Interstitial H in Ca4Nb2O9 (P21/c) (in the growth that favours it most) was studied in r2SCAN with HSE06 band edges (remark: further charges may be stable), where its formation energy with Fermi level at valence band top (charge +1) equals -2.11 eV and its formation energy with Fermi level at valence band top (charge -1) equals 6.23 eV.
TiPt3 on AlN(000-1) was studied in r2SCAN meta-GGA, where its interface energy equals 1.77 J/m².
Within r2SCAN meta-GGA, ZrPd2Pt8 (C2/m, No. 12) is found to have a states at Fermi level with spin-orbit coupling of 1.10 per eV per atom.
Within DFT (PBEsol), Hf2NbIn (P4/mmm) is found to have a volume of 20.2 Å³ per atom.
Ga5Al2As5Sb2 (R3m) was studied in PET-OMAD-S+D3(BJ) (machine-learned potential), where its elastic constant C44 equals 30.72 GPa, its Poisson's ratio (Hill average) equals 0.273, its Vickers hardness (empirical estimate) equals 5.148 GPa, its longitudinal speed of sound in a polycrystal equals 4.615 km/s, its transverse speed of sound in a polycrystal equals 2.580 km/s and its elastic Debye temperature equals 298.0 K.
CaFeOSe (Pnma, No. 62) was studied in r2SCAN meta-GGA, where its energy above hull equals 45 meV/atom, its cohesive energy equals 4.86 eV/atom and its density equals 4.22 g/cm³.
Within r2SCAN with HSE06 band edges, a hydrogen interstitial defect in Mg2SnGeP4 (I-4, No. 82) (growth conditions most conducive to defect formation) is found to have a formation energy with Fermi level at valence band top (charge +1) of 0.38 eV, a formation energy with Fermi level at valence band top (charge 0) of 2.18 eV and a formation energy with Fermi level at valence band top (charge -1) of 3.25 eV.
CaMg4Cu (Pmma, No. 51) was studied in r2SCAN meta-GGA, where its mean Bader basin volume (Ca) equals 17.3 Å³, its mean Bader basin volume (Mg) equals 17.5 Å³ and its mean Bader basin volume (Cu) equals 51.6 Å³.
Within r2SCAN+D3(BJ)-ATM, Al3BN2P2(11-20) surface (P3m1, No. 156) (8.2 Å thick layer) is found to have a surface electron affinity of 3.49 eV.
211 MAX phase vanadium aluminum carbide was studied in r2SCAN meta-GGA, where its thermal pressure at 300 K (a) equals 3.8 MPa/K, its thermal pressure at 300 K (b) equals 3.8 MPa/K and its thermal pressure at 300 K (c) equals 3.7 MPa/K.
Within HSE06 hybrid DFT, a defect pair of zinc replacing gallium and a gallium-on-arsenic antisite in zinc-blende gallium arsenide (F-43m, No. 216) is found to have a net spin moment (charge 0) of 1 μB, a net spin moment (charge -1) of 0 μB and a net spin moment (charge -2) of 1 μB.
Within PET-OMAD-S (machine-learned potential), TiIrRuCu (Pmmm) is found to have a lowest optical phonon at the zone centre (negative if imaginary) of 133.4 cm⁻¹.